- tricalcium diantimonide (No. 164), temperature: 900, bands: hse06, carriers: holes, doping: 19: AMSET without the carriers' screening of phonons (r2SCAN's bands fitted to HSE06's, with spin-orbit coupling) Seebeck coefficient with 10¹⁹ holes per cm³ at 900 K by AMSET 359 μV/K, peak power factor with holes at 900 K by AMSET 3.9 μW/(cm K²), peak power factor with holes at 900 K by AMSET along the best axis 7.1 μW/(cm K²), ratio of the best axis's peak power factor with holes at 900 K by AMSET to the worst axis's at that doping 3.1, peak figure of merit with holes at 900 K for an assumed lattice 0.30